Calculated properties

| Crystal | Space group | Method | Remark | Result |
|---|---|---|---|---|
| Rb2MoO4 | Fd-3m | r²SCAN | - | total magnetic moment 0.00 μB/formula unit |
| cesium dichlorobromide | Pnma | r2SCAN+rVV10 | - | magnetic moment 0.00 μB/formula unit |
| L21 GaFeCo2 | - | r2SCAN+SOC | - | net magnetic moment 5.15 μB per formula unit |
| iron(III) bromide | R-3 | TASK | not the ground state | net magnetic moment 5.00 μB/formula unit |
| ScCu3O3 | Pnna | r²SCAN | - | total magnetization per formula unit 0.00 μ_B |
| vanadium monosulfide | P63/mmc | r²SCAN | - | net magnetic moment 0.00 μB/formula unit |
| CoCd16Hg15O16Se16 | P1 | r²SCAN | the magnetic order is undecided | magnetic moment 3.03 μB per formula unit |
| L12 PtFe3 | - | revPBE+D3 | - | magnetic moment 8.29 μB per formula unit |
| Sr2SeS | R-3m | r2SCAN+rVV10 | - | total magnetization per formula unit 0.00 μ_B |
| RuMn2C6As6 | P-31m | r²SCAN | another spin order may be lower | magnetic moment 10.00 μB per formula unit |
| Be2Bi2O5 | C2 | r²SCAN | - | magnetic moment per formula unit 0.00 μB |
| Mn2YGe2 | I4/mmm | BEEF-vdW | other calculations of this phase find no net moment | total magnetization per formula unit 4.14 μ_B |
| LiMgAlSe3 | Cc | r²SCAN | - | total spin moment 0.00 μB/formula unit |
| VHfO4 | I41md | r²SCAN | - | magnetic moment per formula unit 1.00 μB |
| In2Te2Se | Cc | r²SCAN | - | total magnetic moment per formula unit 0.00 μB |
| manganese bismuth telluride | R-3m | r2SCAN+rVV10 | in its own antiferromagnetic order | net magnetic moment 0.00 μB/formula unit |
| VK2Br3F | Immm | HSE06 | not the ground state | net magnetic moment 3.00 μB per formula unit |
| FeGeOTe | P4/nmm | r²SCAN | - | total magnetic moment per formula unit 0.00 μB |
| Ir3Ca5O12 | P-62m | r²SCAN | - | magnetic moment per formula unit 1.66 μB |
| Au2MnLu2 | P4/mbm | r²SCAN | - | net magnetic moment 0.00 μB/formula unit |
| LuLiO2 | R-3m | r²SCAN | - | net moment per formula unit 0.00 μB |
| Sc5As3 | Pnma | r²SCAN | - | total spin moment 0.00 μB per formula unit |
| La2BrCl2 | P-3m1 | HSEsol | - | magnetic moment 0.00 μB per formula unit |
| BiBa2H | I4/mmm | r2SCAN+rVV10 | - | magnetic moment 0.00 μB per formula unit |
| BeMgSiC2 | P3m1 | r²SCAN | - | total spin moment 0.00 μB/formula unit |
| α-alumina | R-3c | r2SCANh | - | total magnetic moment 0.00 μB per formula unit |
| PbTlBO3 | P3 | r²SCAN | - | magnetic moment 0.00 μB per formula unit |
| AuLi2NaS2 | Ibam | HSE06 | - | magnetic moment 0.00 μB per formula unit |
| K2NaCu32Ag6 | P-3m1 | r²SCAN | - | net moment 0.00 μB/formula unit |
| MgIn2F4 | P42/mbc | r2SCAN+rVV10 | - | total magnetization per formula unit 0.00 μ_B |
| In6Ni3La | Pmmn | r²SCAN | - | total magnetic moment 0.00 μB per formula unit |
| FePdNi3 | P-1 | HSE06 | - | net magnetic moment 6.04 μB per formula unit |